* Hg3CdS4 (space group Amm2): revPBE0 (remark: doubtful: it includes the strain energy of another functional's geometry) energy relative to the I-42m order -0.129 meV/atom
* MoCu2Se4 (space group C2): DFT (LDA) (remark: doubtful: it includes the strain energy of another functional's geometry) energy relative to the I-42m order 73.70 meV/atom
* Bi4Mg2CaSrCs4 (space group Ama2): sX-LDA (remark: doubtful: it includes the strain energy of another functional's geometry) energy relative to the I-42m order 1.966 meV/atom
* SnCdCu2Te4 (space group I-4): r2SCAN+SOC (remark: doubtful: it includes the strain energy of another functional's geometry) energy relative to the I-42m order 2.580 meV/atom